Simulation summary

compound; symmetry; method; result
Sb4N6O; Pnnm, #58; DFT (r2SCAN); cell volume V (Z = 2) 469.9 Å³
ordered InSb0.5As0.5; P3m1, #156; GAM; "cell volume V (4 atoms) 139.1 Å³; volume per atom 34.78 Å³"
PdCu; R-3m; MACE-MPA-0 (machine-learned potential); "cell volume V (hexagonal axes, 6 atoms) 83.64 Å³; volume per atom 13.94 Å³"
ScPd2Ga; P4/mmm, #123; optB88-vdW; cell volume V (4 atoms) 65.93 Å³
HgBi2; P-3m1, #164; PET-MAD-S 1.6 (machine-learned potential); cell volume V (3 atoms) 100.2 Å³
AgCuIn; P3m1, #156; DFT (PBE); "cell volume V (3 atoms) 53.00 Å³; volume per atom 17.67 Å³"
InGaMgSe4; R3m, #160; hybrid DFT (HSE06); "cell volume V (hexagonal axes) 545.1 Å³; number of atoms in the cell 21; volume per atom 25.96 Å³"
Ta3AlC2 MAX phase; -; MACE-MPA-0 (machine-learned potential); "cell volume V 157.8 Å³; number of formula units Z 2"